Computed values

bismuth copper molybdenum oxide BiCuMo2O8 in P1; DFT-r2SCAN (remark: signs depend on the cell's orientation); electro-optic tensor element r11: 12.1 pm/V; electro-optic tensor element r23: 8.77 pm/V; electro-optic tensor element r21: 5.66 pm/V; electro-optic tensor element r13: 4.59 pm/V; electro-optic tensor element r61: -4.44 pm/V; electro-optic tensor element r22: 4.12 pm/V
Ruddlesden–Popper Sr3V2O7, Sc atom occupying a Sr lattice site (9-fold site), 1 in 12; DFT-HSE06; total magnetic moment per cell: 9 μB; maximum atom-resolved spin moment: 1.535 μB
intermetallic Ti4TaNi5Sn5 in R3m; DFT-r2SCAN (remark: metallic, and in good metals electrons carry most of the heat); K/G: 1.84; P-wave velocity V_P: 5.51 km/s; v_t: 3.09 km/s; average sound speed v_avg: 3.44 km/s; θ_Debye: 397 K; glass limit of κ_lat: 0.97 W/(m K)
cesium potassium neptunium oxide CsKNp2O7 in P4/mmm; DFT-r2SCAN; m_e*: 3.20 m_0
intermetallic LaPd6Al12 in R-3m; DFT-r2SCAN; ρλ along the worst axis: 27.9 ×10⁻¹⁶ Ω m²
HfMn4Pt15 in P4/mmm; DFT-r2SCAN; 5d-projected electron count per Hf site in the occupied bands: 2.9; mean energy of the filled hafnium 5d states measured from the Fermi level: -3.91 eV; 3d-projected electron count per Mn site in the occupied bands: 5.5; mean energy of the filled manganese 3d states measured from the Fermi level: -2.85 eV; 5d-projected electron count per Pt site in the occupied bands: 9.0; mean energy of the filled platinum 5d states measured from the Fermi level: -3.48 eV
CsHg2Cl5 in P21/m; r2SCAN+rVV10; total magnetic moment per atom: 0.0 μ_B/atom
Zr2Rh/AlGaN2(10-10) interface; DFT-r2SCAN; interfacial energy γ: -0.85 J m⁻²
ScTaC2 in R3m; DFT-PBEsol; formation enthalpy: -0.4 eV atom⁻¹
Zr4Ga2CN in P-3m1; DFT-r2SCAN; nearest-neighbour Zr–N distance: 2.28 Å; nearest-neighbour Zr–C distance: 2.29 Å; nearest-neighbour Zr–Ga distance: 2.93 Å
yttrium palladium arsenide Y2PdAs2 in P6_3/mmc; DFT-r2SCAN; formation enthalpy: -1.5 eV atom⁻¹
Ba4PtO6 in R-3c; DFT-r2SCAN; vibrational Helmholtz energy A_vib at 50 K: 45 meV/atom; vibrational Helmholtz energy A_vib at 100 K: 42 meV/atom; vibrational Helmholtz energy A_vib at 200 K: 26 meV/atom; vibrational Helmholtz energy A_vib at 298 K: 2 meV/atom; vibrational Helmholtz energy A_vib at 600 K: -114 meV/atom; vibrational Helmholtz energy A_vib at 1000 K: -325 meV/atom
chromium aluminum germanide Cr4Al13Ge4 in F-43m; DFT-r2SCAN; V_zz at the Cr nucleus: -2.11 ×10²¹ V/m²; Cr quadrupolar asymmetry parameter η_Q: 0.00; magnitude of C_Q(Cr): 7.65 MHz; max. NQR freq. (Cr): 3.83 MHz; V_zz at the Ge nucleus: -17.7 ×10²¹ V/m²; Ge quadrupolar asymmetry parameter η_Q: 0.00
bismuth selenochloride in P2_1/m; DD-r2SCANH; calculated energy band gap: 1.9 eV
Au8AlGe2 in Immm; DFT-r2SCAN; 4p-projected electron count per Ge site in the occupied bands: 2.8; mean energy of the filled germanium 4p states measured from the Fermi level: -4.28 eV
ScPdSn in P-62m; DFT-r2SCAN; avg. Bader charge (Sc): 1.59 e; avg. Bader charge (Pd): -1.34 e; avg. Bader charge (Sn): -0.24 e